crystal; symmetry; case; method; theoretical Kane energy at the minimum direct band gap [eV]
CdGaSbTe; R3m; gap: HSE06, wavelength: 589, thickness: 500; r²SCAN; 8.42